BiCuO3 (R3c) was studied in r²SCAN, where its magnetic moment per formula unit equals 0.00 μB.
Cr3Mn3Zn2C2 (P-4m2) was studied in r2SCAN+rVV10 (remark: another spin order may be lower), where its magnetic moment per formula unit equals 15.84 μB.
AgBiOSe (P4/nmm) was studied in r2SCAN+rVV10, where its magnetic moment per formula unit equals 0.00 μB.
Within mBEEF, Fe3Pd3Pt2Ni2 (Pm) (remark: another spin order may be lower) is found to have a magnetic moment per formula unit of 12.54 μB.
Ti2Mn2VFeAl2 (P-4m2) was studied in HLE17 (remark: doubtful; another spin order may be lower), where its magnetic moment per formula unit equals 7.89 μB.
Rb2HgSe2 (Pbam) was studied in r2SCAN+rVV10, where its magnetic moment per formula unit equals 0.00 μB.
BaSrCaFeS6 (P42/mmc) was studied in PBEsol (remark: another spin order may be lower), where its magnetic moment per formula unit equals 3.08 μB.
C10H14FeN4O12 (P-1) was studied in PBEsol+SOC (remark: another spin order may be lower), where its magnetic moment per formula unit equals 4.00 μB.
Within r2SCAN+D4, Pa2Te (P4/nmm) is found to have a magnetic moment per formula unit of 0.00 μB.
PtTe (R-3m) was studied in r2SCAN+rVV10, where its magnetic moment per formula unit equals 0.00 μB.
YbIr3B2 (P6/mmm) was studied in r²SCAN, where its magnetic moment per formula unit equals 0.00 μB.
Ti2VMoTe8 (Pmm2) was studied in BEEF-vdW (remark: another spin order may be lower), where its magnetic moment per formula unit equals 0.73 μB.
RhW7S16 (P1) was studied in HSE06+D3, where its magnetic moment per formula unit equals 0.00 μB.
Within PBEsol, KTmS2 (R-3m) (remark: other calculations of this phase find no net moment) is found to have a magnetic moment per formula unit of 1.98 μB.
Within r2SCAN+rVV10, La4Sb2O (I4/mmm) is found to have a magnetic moment per formula unit of 0.00 μB.
Within r²SCAN, RhAuSn2 (P-3m1) is found to have a magnetic moment per formula unit of 0.00 μB.
Within r2SCAN+rVV10, magnesium molybdate (P-1) is found to have a magnetic moment per formula unit of 0.00 μB.
Within r²SCAN, Sr3Zr2O7 (Cmc21) is found to have a magnetic moment per formula unit of 0.00 μB.
RhIrCu2B2 (Cc) was studied in r²SCAN, where its magnetic moment per formula unit equals 0.00 μB.
Within r²SCAN, Li7O2 (P-3m1) is found to have a magnetic moment per formula unit of 0.00 μB.
B2 FeRh (Pm-3m) was studied in optB88-vdW, where its magnetic moment per formula unit equals 4.18 μB.
FeNi4 (Immm) was studied in PBEsol, where its magnetic moment per formula unit equals 5.11 μB.
Within r2SCAN+rVV10, RhV2S6 (C2/m) is found to have a magnetic moment per formula unit of 0.00 μB.
BaPbAl4O8 (Imm2) was studied in HSE06, where its magnetic moment per formula unit equals 0.00 μB.
Tb4Ga13 (Im-3m) was studied in r²SCAN (remark: 4f moments left out), where its magnetic moment per formula unit equals 0.00 μB.
Ti2CrCoPt2Al2 (Pmmm) was studied in r²SCAN (remark: doubtful; another spin order may be lower), where its magnetic moment per formula unit equals 1.02 μB.
Sc2CrMoN4 (Cc) was studied in r2SCAN+U, where its magnetic moment per formula unit equals 0.00 μB.
Be2AlCN (P63cm) was studied in r²SCAN, where its magnetic moment per formula unit equals 0.00 μB.
Within HSE06, MgZn4O5 (I-4m2) is found to have a magnetic moment per formula unit of 0.00 μB.
SrCaMnO4 (I4mm) was studied in r2SCAN+U, where its magnetic moment per formula unit equals 0.00 μB.
Within r2SCAN+rVV10, BaSrS2 (P4/nmm) is found to have a magnetic moment per formula unit of 0.00 μB.
Within r2SCAN+rVV10, HfZr2O5Te (Pmmn) is found to have a magnetic moment per formula unit of 0.00 μB.